crystal & symmetry & method & result \\
\hline
SmSI & R-3m & GGA-PBE & unit-cell volume (hexagonal axes) 652.5 Å³; number of atoms in the cell 18 \\
Al4 Ga4 S1 Se7 & P3m1 & rVV10 & unit-cell volume (16 atoms) 404.2 Å³ \\
ordered AlSb0.75As0.25 & P-43m & HSE06+D3 & unit-cell volume (8 atoms) 212.4 Å³ \\
Nb4 Se3 Te5 & P3m1 & rev-vdW-DF2 & unit-cell volume 300.9 Å³; number of formula units Z 1 \\
Ge1 O5 Y2 & C2/c & r²SCAN & unit-cell volume (Z = 8) 904.8 Å³ \\
C2 Ir1 U2 & I4/mmm & r²SCAN & unit-cell volume 152.8 Å³; number of formula units Z 2; volume per atom 15.28 Å³ \\
ordered Ge0.25Si0.75C & P-4m2 & r²SCAN & unit-cell volume 85.69 Å³; number of atoms in the cell 8 \\
C5 Sn1 Ta6 & P6_3/mmc & r²SCAN & unit-cell volume (Z = 2) 301.9 Å³ \\